Computed values

Q: What does r²SCAN give for orthorhombic MnSmB₄ (Pbam)?
A: The net moment without 4f moments is 0.00 μB per formula unit.